First-principles data

formula & space group & functional & unit cell volume [Å³] & number of atoms in the cell \\
\hline
NaMn$_{2}$As$_{2}$ (sodium manganese arsenide) & P4/nmm, #129 & DFT-r2SCAN & 240.2 & 10 \\